Simulation summary

Formula, Space group, Method, Result
V2AlB6, No. 12, DFT (PBE), mass density 4.45 g/cm³; E_compound − E_competing phases 34 meV/atom; E_coh 6.22 eV atom⁻¹; density of states at the Fermi level 0.36 per eV per atom
TiMnFe, Cmcm, r2SCAN meta-GGA, mass density 6.53 g/cm³; E_coh 4.32 eV atom⁻¹; density of states at the Fermi level 0.577 per eV per atom
LiMgCuGe, No. 216, DFT (PBE), mass density 4.56 g/cm³; E_compound − E_competing phases 115 meV/atom; E_coh 2.76 eV atom⁻¹; density of states at the Fermi level 0.12 per eV per atom
MgVO2, No. 166, r2SCAN+rVV10, mass density 4.71 g/cm³; E_coh 5.76 eV atom⁻¹